Calculated properties

Crystal  Space group  Method  Sommerfeld parameter γ [mJ/(mol K²)]
ordered Sr0.5Ca0.5Co2C2  #97  PBEsol+DMFT  10.185
Co3 Nb2 Zn2  #166  PBEsol+DMFT  20.139
Co6 Ge3 Ti2 Zr1  #71  PBEsol+DMFT  77.03
Ni2AuAgSn4  P2/m  PBEsol+DMFT  9.832